Calculations on monoclinic CuPdOSe (Cm) with PET-OMat-S (machine-learned potential) yield a unit cell volume (8 atoms) of 119.5 Å³.
With hybrid DFT (HSE06), we obtain for InGa2N2Sb (Cm) a cell volume V of 464.0 Å³ and a number of formula units Z of 4.
Calculations on trigonal Hf₂ZrSe₄Te₂ (P3̄m1) with r2SCAN+D3(BJ) yield a cell volume of 243.8 Å³ and a number of formula units Z of 1.
With HSE06+D3, we obtain for ZrOSe (P-3m1) a cell volume (6 atoms) of 107.7 Å³.